DFT results

With DFT-r2SCAN, we obtain for Mg6AgGa2 in C2/m, no. 12 (remark: metallic, and in good metals electrons carry most of the heat) a bulk over shear modulus of 3.86, a longitudinal sound speed of 4.28 km/s, a transverse sound speed of 1.88 km/s, a mean sound speed of 2.12 km/s, a Debye temperature of 234 K and a minimum lattice thermal conductivity of 0.62 W/(m K).
Calculations on BVO4 in I41/amd, no. 141 with DFT-PBEsol yield a volume of 7.9 Å³ per atom.
With DFT-HSE06, we obtain for K3Y(PO4)2 in P-3m1 a calculated least direct gap of 6.86 eV and a calculated band gap with spin-orbit coupling of 6.73 eV.
With DFT-r2SCAN, we obtain for ScMnPd2 in P4/mmm, no. 123 a mean Bader charge (Sc) of 1.62 e, a mean Bader charge (Mn) of 0.64 e and a mean Bader charge (Pd) of -1.13 e.
Calculations on Cs2Mn3Se4 in Ibam, no. 72 with r2SCAN+rVV10 yield an electron density of states mass of 3.8 m_e, an effective density of conduction states at 300 K of 1.9e+20 per cm³, a distance to the next conduction band of its spin of 0.02 eV, a hole mass of 4.2 m_e, a hole density of states mass of 8.2 m_e and an effective density of valence states at 300 K of 5.8e+20 per cm³.
Calculations on CoFeAlSe4 in P4122, no. 91 with DFT-r2SCAN yield a mean Bader charge (Co) of 0.64 e, a mean Bader charge (Fe) of 0.95 e, a mean Bader charge (Al) of 2.22 e and a mean Bader charge (Se) of -0.95 e.
Calculations on NaB(OH)4 in P21/c, no. 14 with r2SCAN+rVV10 and r2SCAN yield a strongest infrared line of 3284 cm-1, a strongest infrared line's intensity of 1490 km/mol, a total infrared intensity of 7208 km/mol and a highest polar longitudinal frequency of 3784 cm-1.
With DFT-r2SCAN, we obtain for In8Sb in I4/mmm, no. 139 a mean Bader basin volume (In) of 26.3 Å³ and a mean Bader basin volume (Sb) of 31.5 Å³.
Calculations on Ag2GeTe3 in Cc with HSE06 with spin–orbit coupling yield a undoped conductivity over relaxation time (third, 300 K) of 0.0025 ×10¹⁸ per Ω m s, a undoped conductivity over relaxation time (third, 600 K) of 0.11 ×10¹⁸ per Ω m s and a undoped conductivity over relaxation time (third, 900 K) of 0.47 ×10¹⁸ per Ω m s.
With DFT-r2SCAN, we obtain for BaHo4Si5O17 in P21/m, no. 11 a shear modulus of 56.1 GPa, a Young's modulus of 146 GPa, a Poisson ratio of 0.30, a density of 5.62 g/cm³, a hydrostatic bulk modulus of 121 GPa and a universal anisotropy index of 0.73.
With DFT-r2SCAN, we obtain for CaSnO3 in R-3 an electron density of states mass of 0.39 m_e, an effective density of conduction states at 300 K of 6.2e+18 per cm³, a distance to the next conduction band of 3.25 eV, a hole mass of 3.6 m_e, a hole density of states mass of 17 m_e and an effective density of valence states at 300 K of 1.7e+21 per cm³.
With DFT-r2SCAN, we obtain for CuCd2 in Fddd an energy of formation of 0.01 eV per atom.
With r2SCAN+rVV10, we obtain for cubic C(111) on top of trigonal La2O3(0001) a shortest distance across of 1.46 Å.
Calculations on Ca4MgGa2 in R-3m, no. 166 with DFT-r2SCAN yield a reflectance (450 nm) of 58 %, a reflectance (550 nm) of 45 %, a reflectance (633 nm) of 49 % and a reflectance (650 nm) of 52 %.
Calculations on CsMnH3 in P63/mmc with DFT-r2SCAN yield a largest atomic moment of 3.57 μB, a magnetisation of 0.00 T and a lead of parallel spins over the best other order of -66 meV per magnetic atom.
With DFT-r2SCAN, we obtain for Be2SnSiP4 in I-4, no. 82 a mean static permittivity of 11.0, a mean polar phonon of 49 meV and a mean phonon of 42 meV.